First-principles data

| Compound | Space group | Method | Result |
|---|---|---|---|
| tetragonal carbon dioxide | No. 136 | LAK | m_e* 0.67 m_0 |
| NaZnMoO4(OH) | Pnma | r²SCAN | magnitude of the Zn quadrupole coupling constant 32.7 MHz; Zn NQR frequency ν_NQR (highest line) 9.75 MHz; Mo-site V_zz 2.38 ×10²¹ V/m²; EFG asymmetry parameter η at the Mo site 0.77; magnitude of the Mo quadrupole coupling constant 1.27 MHz; Mo NQR frequency ν_NQR (highest line) 0.348 MHz |